compound, symmetry, system, theory, remark, average electron effective mass [mₑ]
tetrabromogermane, "I-42m, #121", P = 6 GPa, r²SCAN+D3(BJ), -, 0.63
zirconium orthogermanate, "P4/nbm, #125", (001) plane strained biaxially by +2%, rev-vdW-DF2, doubtful, 1.60
MoNdBa2O6, "C2/m, #12", -, r²SCAN+U, -, 1.00
InScZnSe3, "P21/m, #11", -, r²SCAN+rVV10, -, 0.74